DFT results

Calculations on SnF3 [R-3] with r2SCAN meta-GGA yield a magnetic moment of 0.00 μ_B/atom.
Calculations on the oxygen vacancy (V_{O}) in HfZr3O8 [P1] (site 1a at 0.34 0.36 0.4) with HSE06 hybrid DFT (remark: further charges may be stable) yield an emission bandwidth at 300 K for hole capture by a center of charge +1 of 0.65 eV.
With r2SCAN+rVV10, we obtain for KPb2LaBr8 [P2/m] an EFG Vzz (La) of 2.88 ×10²¹ V/m², a quadrupole asymmetry parameter for lanthanum of 0.30, a La quadrupolar coupling magnitude of 14.4 MHz and a highest pure quadrupole resonance frequency of lanthanum of 3.05 MHz.
With r2SCAN meta-GGA, we obtain for the (10-12) surface of InTaS2 [P-6m2] (ending in half a plane of S over In) an electron work function of 4.83 eV.
With r2SCAN meta-GGA, we obtain for CuAl3P2Se2 [P-4m2] (at 600 K) a lattice thermal conductivity κL of 4.1 W m⁻¹ K⁻¹, a monoisotopic lattice thermal conductivity of 4.1 W m⁻¹ K⁻¹, a lattice thermal conductivity at a grain size of 100 nm of 2.7 W m⁻¹ K⁻¹, a phonon thermal diffusivity Dph of 2.1 mm²/s, a heat capacity at constant volume (Cv) of 1.90 MJ/(m³ K) and an anharmonic phonon line width in % of frequency (heat-capacity-weighted average) of 2.5.
Calculations on PbHg2Zn2Se5 [R3m] with PET-OMat-S (machine-learned potential) yield an E_f of -0.40 eV atom⁻¹.
Calculations on SbSiTe3 [R-3] with first-order quasi-harmonic phonons in HSE06+D3 (with r2SCAN's k-mesh correction) yield a B_Reuss at 300 K from HSE06 of 28.4 GPa, a HSE06 equilibrium volume at 300 K with phonon contributions of 30.10 Å3/atom and a proportion of the positive thermal expansion contribution cancelled by negative-Grüneisen phonons at 300 K in HSE06 of 1 %.
Calculations on CaIrZn [C2/m] with r2SCAN meta-GGA yield a density of states at the Fermi energy including spin-orbit interaction of 0.21 per eV per atom and a cohesion energy calculated with SO coupling of 3.75 eV atom⁻¹.
Calculations on the (101) surface plane of AgCd2GaTe4 [I-42m] (terminated by a half layer of Ag over Te, from the bulk band edges) with HSE06 hybrid DFT yield an E_vac − E_VBM of 5.49 eV.
With r2SCAN+rVV10, we obtain for C15H16Cl4S2Sn [C2/c] an effective mass of electrons at an angle of 30° to [101] of 0.69 m₀, an effective mass of electrons at an angle of 13° to [10−1] of 1.3 m₀ and a b-axis electron effective mass of 5.0 m₀.
Calculations on tin incorporated on the lanthanum site (Sn_{La}) in amorphous La0.4O0.6 (mean over sites, Fermi level at the valence band's top, against grey Sn and double hcp La) with r2SCAN meta-GGA (remark: the same calculation in HSE06 failed its lab check; a learned potential made the glass) yield a formation energy in charge state +1 of 2.93 eV, a formation energy in charge state 0 of 5.70 eV and a formation energy in charge state -1 of 7.14 eV.
With r2SCAN with spin–orbit coupling, we obtain for Sr4As2O [I4/mmm] an a-axis electrical conductivity per relaxation time σ/τ of the undoped material at 900 K of 0.00093 ×10¹⁸ per Ω m s and a σcc/τ at zero doping and T = 900 K of 0.00028 ×10¹⁸ per Ω m s.
Calculations on La2MgRh2 [P4/mbm] with r2SCAN meta-GGA yield a C_abs/V of a small sphere in water (400–700 nm) of 15 μm²/μm³ and a C_abs/V of a small sphere in water (700–1350 nm) of 4.0 μm²/μm³.
Calculations on La3CoSiS7 [P63] with r2SCAN meta-GGA yield a bulk modulus K of 67 GPa.
Calculations on ZrTi2PdNi3P4 [Pm] with DFT (PBEsol) yield a density of states N(E) averaged over approximately EF ± 0.4 eV of 0.443 states/eV per atom.
Calculations on ZrGaSi [Cmcm] with r2SCAN meta-GGA yield an EFG Vzz (Zr) of 0.93 ×10²¹ V/m², a quadrupole asymmetry parameter for zirconium of 0.10, a Zr quadrupolar coupling magnitude of 3.96 MHz, a highest pure quadrupole resonance frequency of zirconium of 1.19 MHz, an EFG Vzz (Ga) of -3.31 ×10²¹ V/m² and a quadrupole asymmetry parameter for gallium of 0.22.